Crystal & Symmetry & Case & measured & Theory & Result \\
\hline
CuTe2Y & P3m1, #156 & - & - & DFT-r2SCAN & density ρ 5.99 g cm⁻³; decomposition energy (negative if stable) 29 meV per atom \\
Cs2TaSbO6 & P21/m & - & - & DFT-r2SCAN & E_form -2.23 eV/atom \\
rocksalt barium monosulfide & Fm-3m, #225 & ε_biax = -1.5% in the (111) plane & unstrained BaS (rock salt, Fm-3m): band gap = 3.8 eV & PBE0 & calculated band gap 3.83 eV \\
AcTa5W3Zr & P4/nmm, #129 & - & - & DFT-r2SCAN & net magnetization 0.00 μB/atom \\